According to DFT (r2SCAN), half-Heusler YNiBi (temperature: 600 K) has a 100 × F_cubic/F_harmonic at classical thermal displacements of 21, a % of heat-carrying phonon scattering from 4ph processes of 10 and a percentage of κ_lat carried by phonon coherences of 2.

According to hybrid DFT (HSE06), Sr4PSbI2 [#10] has a calculated widest gap in the density of states around E_F of 1.728 eV and a calculated highest occupied to lowest unoccupied eigenvalue gap of 1.728 eV.

According to DFT (r2SCAN), LaYPt2Si2 [P-3m1] has an E_form of -1.24 eV per atom.

According to DFT (r2SCAN), N-terminated diamond(100) covered by Sc2Pt has an interface energy per unit area of 1.09 J m-2.

According to r2SCAN+rVV10, α-Rb2Te [Pnma] has a conduction-band effective mass along c of 0.26 m₀, a conduction-band effective mass along b of 0.28 m₀ and a conduction-band effective mass along a of 0.28 m₀.

At the DFT (r2SCAN) level, La2YSn7 intermetallic [#65] shows an average volume of lanthanum atoms by Bader partitioning of 24.4 Å^3, an average volume of yttrium atoms by Bader partitioning of 17.0 Å^3 and an average volume of tin atoms by Bader partitioning of 31.0 Å^3.

At the HSE06 with spin–orbit coupling level, hole transport in nickel monophosphide (NiP) [#61] shows a thermopower S with 1e+18 carriers/cm³ at 600 K of -4 μV/K, a thermopower S with 1e+19 carriers/cm³ at 600 K of -4 μV/K, a thermopower S with 1e+20 carriers/cm³ at 600 K of -3 μV/K and a thermopower S with 1e+21 carriers/cm³ at 600 K of 2 μV/K.

At the hybrid DFT (HSE06) level, strontium magnesium platinum silicide (SrMgPt2Si2) [#164] shows a N(E) within ~0.2 eV of E_F of 0.302 states/eV per atom, a Hill shear modulus of 45.30 GPa, a modulus of elasticity (Hill average) of 117.8 GPa, a C11 of 200.9 GPa, a C12 of 90.82 GPa and a C13 of 53.07 GPa.

At the rev-vdW-DF2 level, Au9Ga2Bi intermetallic [#191] shows a N(E) within ~0.4 eV of E_F of 0.301 states/eV per atom.

At the DFT (r2SCAN) level, Th2O2S [#164] shows a volume of 18.5 Å³/atom.

According to DFT (r2SCAN), Hf6NbIn5 intermetallic [#65] has a lightness (L*) of 77, a redness (a*) of 0.00, a CIELAB b* of 0.00 and a C*_ab of 1.

At the DFT (r2SCAN) level, Pb4MnSb6S14 [#14] shows a calculated smallest direct band-gap energy E_g,dir of 1.20 eV and a calculated fundamental gap including spin–orbit effects of 1.09 eV.

At the DFT (r2SCAN) level, TaCo intermetallic [#63] shows a N(E) within ~0.4 eV of E_F of 1.036 states/eV per atom.

At the r2SCAN with HSE06 band edges level, Ge on Zr's site in HfZrO4 [Cmmm] shows a ZPL position for hole capture by a center of charge -2 of 3.48 eV, a relaxation energy for hole capture in charge state -2 of 1.22 eV, a mean energy of the phonons coupled to hole capture by a centre of charge -2 of 60 meV, a lower bound on the electron–phonon coupling strength (Huang–Rhys S) for hole capture at defect charge -2 of 20.4, a classical activation barrier to radiationless hole capture at a centre of charge -2 of 1.04 eV and a luminescence band maximum for radiative capture of a hole by the defect with charge -2 of 2.25 eV.

According to DFT (r2SCAN), strontium copper aluminum sulfide (SrCuAlS3) [#11] has an absolute value of the nuclear quadrupole coupling constant of copper of 6.35 MHz, a highest pure quadrupole resonance frequency of copper of 3.52 MHz, a principal EFG component V_zz at the Al site of -1.63 ×10²¹ V/m², an aluminum electric field gradient (EFG) asymmetry parameter of 0.29, an absolute value of the nuclear quadrupole coupling constant of aluminum of 5.79 MHz and a highest pure quadrupole resonance frequency of aluminum of 1.71 MHz.

According to r2SCAN with spin–orbit coupling, hole transport in Ag2HgGeTe3Se [#8] (remark: The undoped crystal's own electrons and holes change the coefficient by 10 μV/K or more up to 10¹⁸ per cm³ at 300 K, up to 10¹⁹ at 600 K and up to 10²⁰ at 900 K, and the second set's often at heavier doping and lower temperature too. Those values, of which some even have their sign reversed, hang on the gap, and on giving electrons and holes the same relaxation time. r2SCAN usually makes a gap too narrow. HSE06 gives these bands a gap of 0.38 eV) has a thermopower S with 1e+18 carriers/cm³ at 300 K of 107 μV/K, a thermopower S with 1e+19 carriers/cm³ at 300 K of 167 μV/K, a thermopower S with 1e+20 carriers/cm³ at 300 K of 86 μV/K and a thermopower S with 1e+21 carriers/cm³ at 300 K of 46 μV/K.

At the BEEF-vdW level, magnesium platinum oxide (MgPt3O8) [#166] shows a lowest zone-centre optic mode frequency (negative when imaginary) of 131.2 cm-1.

At the r2SCAN+U level, FeScTeO6 [#102] shows an E_above_hull of 18 meV atom⁻¹, a ρ_calc of 5.29 g/cc and a formation energy with SOC of -2.125 eV per atom.

According to r2SCAN+rVV10, the In(101)–1L PdSe2 interface has a work of adhesion W_adh for rigid separation of 0.635 J m-2, an interfacial spacing of 2.68 Å, a contact work function of 3.94 eV and a shift of the vacuum level caused by the 2D overlayer of 0.519 eV.

According to sX-LDA, AgAl2AsTe2 [#119] has a calculated direct band gap of 1.328 eV.

At the DFT (r2SCAN) level, tetragonal inverse spinel magnesium orthostannate shows a dE_g/dP of 40.1 meV/GPa, a calculated ∂E_g/∂(ln V) of -5.90 eV, a calculated dE_g^dir/d ln V of -6.33 eV and a hydrostatic bulk modulus of 147 GPa.

At the DFT (r2SCAN) level, ordered SrGa0.5Al1.5 [#25] shows a plasma frequency ω_p of 3.59 eV, an rms Fermi velocity ⟨v_F²⟩^(1/2) of 5.38 ×10⁵ m/s, an electrical resistivity times electron MFP of 21.8 ×10⁻¹⁶ Ω m², a plasma frequency along the direction where it is lowest of 2.77 eV, a maximum plasma energy ħω_p of 4.02 eV and a resistivity–mean free path product along the best axis of 17.8 ×10⁻¹⁶ Ω m².

At the r2SCAN+rVV10 level, K3Tl2AgCl6 [C2/m] shows an electron effective mass m_n* (density of states) of 0.74 m₀, an electron effective density of states (Nc) at 300 K of 1.6e+19 cm⁻³, an energy separation between the two lowest conduction bands of 0.86 eV, a hole effective mass of 25 m₀, a hole DOS effective mass of 16 m₀ and a valence-band effective DOS at 300 K of 1.5e+21 cm⁻³.

At the DFT (r2SCAN) level, scandium rhodium iridium boride (ScRh2IrB) [#123] shows an elastic constant C11 of 432 GPa, an elastic constant C12 of 114 GPa, an elastic constant C13 of 119 GPa, an elastic constant C33 of 487 GPa, an elastic constant C44 of 92.1 GPa and an elastic constant C66 of 78.2 GPa.

At the DFT (r2SCAN) level, the (010) surface plane of tin ruthenium sulfide (SnRuS) [#14] (SnS-terminated, with Ru beneath) shows a direction-averaged surface stress (tensile positive) of -0.3 N/m.

At the r2SCAN shifted to the HSE06 gap level, Rb2H2P2O6·2H2O [#14] shows a refractive index n (λ → ∞) of 1.54, an optical dielectric constant of 2.38, a real refractive index (589 nm) of 1.55, a long-wavelength Δn of 0.028, a Δn(589 nm) of 0.030 and an Abbe number of 65.

At the r2SCAN+rVV10 level, Pm-3m Ti3AlC(111) on R-3m Ba3As2O8(0001) shows a d_min (film–substrate) of 1.83 Å and a dipole potential step across the interface of 3.92 eV.

According to DFT (r2SCAN), HfAu5 intermetallic [#65] has an E_form of -0.27 eV per atom.

According to DFT (r2SCAN), CaY2HfN4 [P2/m] has a principal EFG component V_zz at the Ca site of -1.42 ×10²¹ V/m², a calcium electric field gradient (EFG) asymmetry parameter of 0.44, an absolute value of the nuclear quadrupole coupling constant of calcium of 1.40 MHz, a highest pure quadrupole resonance frequency of calcium of 0.293 MHz, a principal EFG component V_zz at the Hf site of -17.5 ×10²¹ V/m² and a hafnium electric field gradient (EFG) asymmetry parameter of 0.27.

According to DFT (r2SCAN), holmium molybdenum carbide (Ho2Mo2C3) [#12] has a ρ(300 K) of 64.0 uOhm cm.

According to r2SCAN+rVV10, strontium gallium antimonide (Sr4GaSb4) [#137] has a volume of 34.4 Å³/atom.

According to DFT (r2SCAN), Mn6CoIr [Cmmm] has an elastic constant C44 of 72.0 GPa, an elastic constant C55 of 131 GPa and an elastic constant C66 of 131 GPa.